First-principles data

Q: What does r2SCAN give for LaMg2Pd [No. 63]?
A: The ∂Pa/∂T at constant strain at 300 K is 2.3 MPa/K, the ∂Pb/∂T at constant strain at 300 K is 2.5 MPa/K and the ∂Pc/∂T at constant strain at 300 K is 2.4 MPa/K.

Task: estimate the r2SCAN result for C20H17N3O3 [No. 1].
Answer: r²SCAN bandgap excluding SOC 3.16 eV

In the lab, ZnSe (F-43m) shows an electronic permittivity of 5.7 and a refractive index of 2.4 (mean value).
Task: estimate the r2SCAN result for wurtzite ZnSe.
Answer: ε_inf 6.29, ε_ionic 2.96, refractive index (RI) 2.51, linear birefringence 0.023, R (below Eg) 0.185 and electronic polarizability αe 6.94 Å³ per formula unit

Q: What does r²SCAN with HSE06 band edges give for a hydrogen interstitial defect in Au3ScO6 [No. 2] (Δμ from equilibrium with the host's decomposition products) (remark: further charges may be stable)?
A: The defect formation energy at the valence band maximum (q = +1) is -0.62 eV.

Task: estimate the PBEsol+DMFT result for TaNbV2Se6 [No. 146].
Answer: maximum dynamically screened moment of a d shell in the paramagnetic state 2.100 μ_B and largest equal-time local magnetic moment of any d shell 2.569 μ_B

Q: What does HSE06 with spin–orbit coupling give for the Al0.375Ga0.625As0.8125Sb0.1875/In0.5625Al0.125Ga0.3125As heterojunction, coherently strained to (001)-oriented InP?
A: The CBM of In0.5625Al0.125Ga0.3125As relative to Al0.375Ga0.625As0.8125Sb0.1875 is -0.508 eV, the VBM of Al0.375Ga0.625As0.8125Sb0.1875 relative to In0.5625Al0.125Ga0.3125As is 0.129 eV, the computed band gap Eg of Al0.375Ga0.625As0.8125Sb0.1875 is 1.149 eV and the computed band gap Eg of In0.5625Al0.125Ga0.3125As is 0.771 eV.

Task: estimate the HSE06 result for a (110) slab of Mn4FePtNi4 (thickness ≈ 9 Å, indices referred to the ordered cell, Cr substituted for the outermost Mn).
Answer: magnetic moment per atom 2.33 μB per atom

Q: What does MACE-MPA-0 (machine-learned potential) give for LaIrSiP [P4/nmm]?
A: The lowest optical phonon frequency at Γ (imaginary shown as negative) is 68.07 cm-1.

Task: estimate the DD-RSH-CAM result for AlTaO4 [No. 63].
Answer: computed Eg^dir 7.332 eV

Q: What does SevenNet-0 (machine-learned potential) give for HfZr3Pb2As2 [P3m1] (on the lattice of HfZr3Sb2As2)?
A: The C44 is 63.60 GPa and the Poisson's ratio from the Hill-averaged bulk and shear moduli is 0.390.

Q: What does r²SCAN+rVV10 with HSE06 band edges give for cubic MgAl2O4 (110) on an orthorhombic RbO (001) substrate?
A: The VBM of MgAl2O4 relative to RbO is -3.92 eV and the CBM of MgAl2O4 relative to RbO is -0.15 eV.

Task: estimate the r²SCAN+rVV10 result for PbCu(SO4)(OH)2 [P21/m].
Answer: m*h,b 1.0 m0 and effective mass of holes in the a direction 6.8 m0

Task: estimate the HSE06 result for Li3Pd4Sb [No. 139].
Answer: computed SOC-corrected band gap 0.00 eV

Task: estimate the r2SCAN result for amorphous Al48Y37Hf15 oxide (remark: a learned potential made the glass).
Answer: low-frequency dielectric constant 14.590

Q: What does r2SCAN give for Pd8Se [No. 139]?
A: The shear elastic modulus is 22.2 GPa, the Young's modulus is 63.7 GPa, the negative ratio of transverse to axial strain is 0.44, the volumetric mass density is 11.3 g/cc, the B is 171 GPa and the Ranganathan–Ostoja-Starzewski anisotropy index is 8.7.

Task: estimate the r2SCAN result for La3Ni2Pd2Si4 [No. 71].
Answer: shear elastic modulus 44.6 GPa, Young's modulus 118 GPa, negative ratio of transverse to axial strain 0.32, volumetric mass density 6.66 g/cc, B 108 GPa and Ranganathan–Ostoja-Starzewski anisotropy index 0.15